Compound; Symmetry; Theory; Seebeck coefficient calculated with AMSET at 900 K and an electron concentration of 10¹⁹ cm⁻³ [uV/K]; Intrinsic electron–polar-phonon scattering rate at 900 K [per ps]; Ratio of POP to total scattering rate for electrons in the pristine crystal at T = 900 K [%]
HgAg2SiSe4; I-42m; AMSET without the carriers' screening of phonons (r²SCAN's bands fitted to HSE06's, with spin-orbit coupling); -194; 142.6; 95